Computed values

| formula | space group | theory | remark | result |
|---|---|---|---|---|
| CrMg₂N₃ | C2/c | SOGGA | - | cell volume 261.0 Å³; number of formula units Z 4 |
| rutile FeF₂ | P4₂/mnm | MACE-MPA-0 (machine-learned potential) | not the ground state | cell volume 77.69 Å³; number of formula units Z 2 |
| AgK₂As | Cmcm | vdW-DF3-opt2 | - | cell volume (Z = 4) 465.9 Å³ |
| CdSiSb₂ | P4/mmm | PBE | - | cell volume 98.78 Å³; number of formula units Z 1 |
| Pd₁₂MnZr₃ | P4/mmm | r2SCAN | - | cell volume 251.7 Å³; number of formula units Z 1; volume per atom 15.73 Å³ |
| La₇O₁₆ | Cm | r2SCAN | - | cell volume 713.5 Å³; number of atoms in the cell 46 |
| LiNbO3-type MgSiO₃ | - | MACE-MPA-0 (machine-learned potential) | - | cell volume (hexagonal axes, 30 atoms) 259.5 Å³ |
| Sn₂Nb₂S₅Se₃ | Cm | r2SCAN+rVV10 | - | cell volume 567.3 Å³; number of formula units Z 2 |